First-principles data

According to CAM-B3LYP, a substitutional Mg impurity at the Li site in InLiP₂O₇ [P2₁] (1 out of 6) (remark: doubtful: a hybrid seldom loses a moment, so this one has probably kept a false state from its start) has a theoretical largest gap near E_F of 6.236 eV, a theoretical energy gap between occupied and unoccupied states of 0.000 eV, a net spin magnetic moment per cell of 0.000 μB and a largest local spin magnetic moment μ_spin of 0.000 μB.